When a Ba monovacancy in tetragonal BaCuSeF (P4/nmm) (at the chemical potential limit most favorable to the defect) is calculated with r2SCAN with HSE06 band edges (remark: further charges may be stable), the formation energy with the Fermi level at midgap is -0.28 eV. We ran DFT-r2SCAN on tetragonal SrHfRh2 (P4/mmm) and found that its density of states at the Fermi energy is 0.35 per eV per atom. We ran r2SCAN + SOC on electrons in K2Li(NH2)3 (P42/m) and found that its Seebeck coefficient at 600 K and a carrier concentration of 1e+18 cm⁻³ is -502 μV/K, its Seebeck coefficient at 600 K and a carrier concentration of 1e+19 cm⁻³ is -306 μV/K and its Seebeck coefficient at 600 K and a carrier concentration of 1e+20 cm⁻³ is -132 μV/K. We ran DFT-HSE06 on tetragonal ZnGa2GeP4 (I-42m) (temperature: 400) and found that its BTE-predicted c-direction phonon thermal conductivity κph at 400 K in HSE06 is 39.85 W/(m·K).